When rhombohedral AgRu2 (R32) is calculated with DFT-HSE06, the unit cell volume (hexagonal axes, 18 atoms) is 264.1 Å³.
We ran r²SCAN+rVV10 on cubic NiP2 (Pa-3) and found that its unit cell volume (Z = 4) is 159.8 Å³ and its volume per atom is 13.32 Å³.